Calculated properties

Formula	Space group	System	Functional	Remark	Mean transverse strain [%]
2H-AlN	-	uniaxially strained by +1.5% along [11-20]	PBEsol	-	-0.392
rhombohedral GaInN2	R3m, rhombohedral	uniaxially strained by +2.4% along [0001]	PBEsol	-	-0.543
zinc-blende ZnS	F-43m, cubic	uniaxially strained by +2% along [110]	PBEsol	doubtful	-0.570
ZrSiC2	R3m	+0.75% uniaxial strain along [0001]	PBEsol	-	-0.188
rhombohedral AlBNAs	R3m, rhombohedral	uniaxially strained by -3% along [0001]	PBEsol	-	0.418
trigonal PdK2C2	P-3m1, trigonal	uniaxially strained by +1.2% along [0001]	PBE	-	-0.246
hcp Ag	P6_3/mmc, hexagonal	uniaxially strained by +3% along [1-100]	PBEsol	-	-1.052
tetragonal CaC2	-	uniaxially strained by +1% along [110]	r2SCAN	-	-0.122
PbSnCTe	R3m	+3% uniaxial strain along [11-20]	rev-vdW-DF2	-	-1.123
trigonal Al2LaGe2	P-3m1, trigonal	uniaxially strained by +1% along [0001]	PBEsol	-	-0.370
rhombohedral Cs6OCl4	R-3c, rhombohedral	uniaxially strained by +1.6% along [11-20]	PBEsol	-	-0.395
rhombohedral AlBP2	R3m, rhombohedral	uniaxially strained by -2% along [11-20]	PBEsol	-	0.360
tetragonal AlSc2N3	I4/mmm, tetragonal	uniaxially strained by +4.5% along [001]	PBEsol	-	-0.991
rhombohedral BiSc3O6	R3, rhombohedral	uniaxially strained by +1.5% along [0001]	PBEsol	-	-0.362
AlB2-type YB2	-	uniaxially strained by +2% along [11-20]	PBEsol	-	-0.287
hexagonal Co9Mg5P7	P-6, hexagonal	uniaxially strained by +2% along [0001]	PBEsol	-	-0.585
hcp Cd	-	uniaxially strained by +1.6% along [0001]	PBEsol	-	-0.134
rutile RuO2	-	uniaxially strained by +1.5% along [110]	PBEsol	-	-0.249
trigonal Al3Ga5N8	P3m1, trigonal	uniaxially strained by -1% along [1-100]	PBEsol	-	0.249
Pt3S2Se4	P-3m1	+0.75% uniaxial strain along [11-20]	PBE+D3(BJ)	-	-0.302
trigonal CdAs2O6	P-31m, trigonal	uniaxially strained by +2.25% along [0001]	PBEsol	-	-0.345